When MgRh2Bi (P4/mmm, No. 123) is calculated with r²SCAN, the field gradient Vzz (Bi) is -4.02 ×10²¹ V/m², the field gradient's asymmetry (Bi) is 0.00, the quadrupole coupling size (Bi) is 41.1 MHz and the highest NQR line (Bi) is 6.84 MHz.
We ran HSE06 on RePO5 (C2/c) and found that its calculated band gap is 1.06 eV.
We ran r2SCAN+rVV10 on Cd2Ge2Sb3P (C2, No. 5) and found that its lattice thermal conductivity in its best direction at 300 K by the Boltzmann equation in r2SCAN is 4.41 W/(m K).
When N (Cmcm, No. 63) is calculated with G0W0+BSE, the binding energy of the lowest direct exciton is 6.372 eV, the energy of the lowest bright exciton is 12.35 eV and the refractive index at 589 nm with excitons is 1.296. Measurements on N2 (solid) find a refractive index of 1.22 (4 K).
We ran r2SCAN with HSE06 band edges on Cl_O in La4Al2O9 (P2_1/c, No. 14) (4e position (0.43, 0, 0.11), grown under conditions most conducive to this defect) (remark: further charges may be stable) and found that its formation energy with Fermi level at valence band top (charge +1) is -2.67 eV.
We ran r²SCAN on Cu8SeS5 (F-43m, No. 216) and found that its states at the Fermi level per eV per atom of its element (Cu 3d) is 0.22, its states at the Fermi level per eV per atom of its element (Se 4p) is 0.19 and its states at the Fermi level per eV per atom of its element (S 3p) is 0.31.
When YNiAl (P-62m, No. 189) is calculated with OFR2, the volume is 17.7 Å³ per atom.
We ran HSE06+SOC on MoSeS (P-6m2) and found that its undoped Seebeck coefficient (a, 600 K) is -264 μV/K, its undoped Seebeck coefficient (a, 900 K) is -187 μV/K, its undoped Seebeck coefficient (c, 600 K) is 1008 μV/K and its undoped Seebeck coefficient (c, 900 K) is 701 μV/K.